{"compound": "P63/mmc Ti2AlN(0001) on C2/m GaTe(20-1)", "method": "r²SCAN+rVV10", "shortest distance across [Å]": 2.58, "interface dipole [eV]": 0.383}
{"compound": "fcc Ag (111)/grossite CaAl4O7 (100), coincidence cell 2", "method": "r²SCAN+rVV10", "shortest distance across [Å]": 2.38, "interface dipole [eV]": 1.02}